First-principles data

ordered LiTa0.125Nb0.875O3 (space group #146), Mg_Li, site 9b at 0.17 0.83 0.33, in the growth that favours it most / r²SCAN with HSE06 band edges (remark: further charges may be stable) / E_f(q = +1, E_F = E_VBM) -3.93 eV
orthorhombic Pb2MnWO6 (space group #62) / r²SCAN+U / lead 6s occupation number per atom 1.8 / band center ε_6s − E_VBM of occupied Pb states -6.31 eV / lead 6p occupation number per atom 0.9 / band center ε_6p − E_VBM of occupied Pb states -3.76 eV / manganese 3d occupation number per atom 5.1 / band center ε_3d − E_VBM of occupied Mn states -2.37 eV
ordered BeBr1.5I0.5 (space group #8) / HSE06+BSE / E_B of the lowest-lying direct exciton 1.462 eV / optical gap (lowest bright exciton) 5.394 eV / index of refraction n at a wavelength of 589 nm accounting for electron-hole attraction 1.917
RbBiO3 (space group R-3) / DFT (r2SCAN) / energy separation between the two highest valence bands 0.00 eV
In5GaSn (space group Imma) / DFT (r2SCAN) / ⟨q_Bader⟩(In) 0.06 e / ⟨q_Bader⟩(Ga) -0.13 e / ⟨q_Bader⟩(Sn) -0.15 e
Ru2RhAl3 (space group Cmmm) / DFT (r2SCAN) / imaginary dielectric function ε_2 (interband only) at 0.5 eV 40 / imaginary dielectric function ε_2 (interband only) at 0.75 eV 15 / imaginary dielectric function ε_2 (interband only) at 1 eV 9.3 / imaginary dielectric function ε_2 (interband only) at 1.25 eV 6.5 / imaginary dielectric function ε_2 (interband only) at 1.5 eV 5.5 / imaginary dielectric function ε_2 (interband only) at 2 eV 6.1
HfVAu4 (space group #123) / DFT (r2SCAN) / principal EFG component V_zz at the Hf site -7.62 ×10²¹ V/m² / asymmetry parameter η of the Hf EFG tensor 0.01 / abs(C_Q) for Hf 621 MHz / highest zero-field quadrupole resonance frequency of the Hf nuclei 133 MHz / principal EFG component V_zz at the V site 1.43 ×10²¹ V/m²
Cs2VCl4Br2 (space group I4/mmm) / MACE-MPA-0 (machine-learned potential) / Voigt–Reuss–Hill shear modulus 4.72 GPa / aggregate Young's modulus Y (VRH) 11.64 GPa / elastic constant C11 14.96 GPa / elastic constant C12 3.85 GPa / elastic constant C13 3.55 GPa / elastic constant C33 13.67 GPa